First-principles data

1. HfPt2Au (space group I4/mmm, no. 139): DFT (PBEsol) softest optical mode frequency at q = 0 (negative if unstable) 113.0 cm⁻¹